Computed values

trigonal CdMgTe2 (P-3m1) was studied in r2SCAN+SOC, where its conventional cell volume (12 atoms) equals 329.4 Å³.

rhombohedral SnAlPd4Mn2 (R-3m) was studied in DFT (r2SCAN), where its conventional cell volume (hexagonal axes, Z = 3) equals 370.6 Å³.

orthorhombic Ca6Pd2SbAu3 (Immm) was studied in DFT (PBEsol), where its conventional cell volume equals 550.2 Å³, its number of atoms in the cell equals 24 and its volume per atom equals 22.93 Å³.

Within r2SCAN+D4, monoclinic O2H4I3Cl (Pm) is found to have a conventional cell volume of 237.9 Å³ and a number of formula units Z of 1.

BaSrHfZrO6 (Pmmm) was studied in DFT (LDA), where its conventional cell volume equals 139.2 Å³ and its number of formula units Z equals 1.

Within DFT (PBEsol), orthorhombic CrPb3O6 (Cmc2_1) is found to have a conventional cell volume of 678.4 Å³ and a number of formula units Z of 4.

Within DFT (r2SCAN), monoclinic Fe4NbZr3P4 (Pm) is found to have a conventional cell volume (Z = 1) of 161.9 Å³.

rhombohedral Ge5SiN8 (R-3m) was studied in DFT (PBEsol), where its conventional cell volume (hexagonal axes) equals 405.7 Å³ and its number of atoms in the cell equals 42.

Within DFT (LDA), hexagonal Ir2Ti2SiGe (P-6m2) is found to have a conventional cell volume of 84.74 Å³ and a number of formula units Z of 1.

Within PET-OMAD-S+D3(BJ) (machine-learned potential), rhombohedral Zn3HgSTe3 (R3m) is found to have a conventional cell volume (hexagonal axes) of 629.5 Å³ and a number of formula units Z of 3.

Within PET-OMAD-S (machine-learned potential), tetragonal Ba2TeS (P4/mmm) is found to have a conventional cell volume of 149.0 Å³ and a number of atoms in the cell of 4.

GdPdAuSi2 (I-4m2) was studied in DFT (r2SCAN), where its conventional cell volume equals 177.8 Å³ and its number of atoms in the cell equals 10.

orthorhombic Mg5FeZr6 (Immm) was studied in DFT (PBEsol), where its conventional cell volume (Z = 2) equals 492.4 Å³.

tetragonal NbHfSr2O6 (P4/mmm) was studied in DFT (PBE), where its conventional cell volume equals 137.9 Å³ and its number of atoms in the cell equals 10.

Within DFT (r2SCAN), orthorhombic Na3AsS4 (Pmn2_1) is found to have a conventional cell volume of 429.7 Å³ and a number of formula units Z of 2.

Within DFT (PBE), CdZnSeTe (R3m) is found to have a conventional cell volume (hexagonal axes) of 353.0 Å³ and a number of formula units Z of 3.